Calculated properties

With HSE06, we obtain for cobalt metal (#166) (remark: doubtful: the run may have ended in a false, metastable or unconverged electronic or spin state) a unit cell volume (hexagonal axes) of 105.6 Å³ and a number of atoms in the cell of 9.
With PBEsol, we obtain for Sr2ZrTiO6 (#12) a cell volume V of 255.4 Å³ and a number of atoms in the cell of 20.